Task: estimate the r2SCAN with HSE06 band edges result for a Cl substitutional on O in potassium silver oxide KAgO in No. 139 (under the most favorable growth conditions for the defect).
Answer: ΔHf (EF = E_VBM + Eg/2) 2.58 eV

Task: estimate the DFT (r2SCAN) result for Ag4MnSb2S6 in P21/c.
Answer: minimum Ag–S interatomic distance 2.40 Å, minimum Sb–S interatomic distance 2.45 Å and minimum Mn–S interatomic distance 2.58 Å